First-principles data

Within r²SCAN, orthorhombic rhodium iridium boride (RhIrB) (space group Fdd2) is found to have a states at Fermi level with spin-orbit coupling of 0.94 per eV per atom and a cohesive energy with spin-orbit coupling of 6.19 eV/atom.

Within r²SCAN, CuInSn (space group C2/m) is found to have a states at Fermi level with spin-orbit coupling of 0.37 per eV per atom.

monoclinic Hg₃Tl₆SeS₂ (space group C2/m) was studied in r2SCAN+rVV10, where its states at Fermi level with spin-orbit coupling equals 0.20 per eV per atom.

Tl3AgMn2Br9 (space group P-3m1) was studied in r2SCAN+U+rVV10, where its states at Fermi level with spin-orbit coupling equals 0.12 per eV per atom.

Within r²SCAN, monoclinic intermetallic La₃IrZn₃ (space group C2/m) is found to have a states at Fermi level with spin-orbit coupling of 0.83 per eV per atom and a cohesive energy with spin-orbit coupling of 3.65 eV/atom.

tetragonal hafnium rhodium aluminum boride (Hf₂Rh₅AlB₂) (space group P4/mbm) was studied in r²SCAN, where its states at Fermi level with spin-orbit coupling equals 0.40 per eV per atom and its cohesive energy with spin-orbit coupling equals 6.37 eV/atom.

cubic intermetallic PdPtCu₄ (space group F-43m) was studied in r²SCAN, where its states at Fermi level with spin-orbit coupling equals 0.32 per eV per atom.

Within r²SCAN, cubic intermetallic LaYAgSn (space group F-43m) is found to have a states at Fermi level with spin-orbit coupling of 0.56 per eV per atom.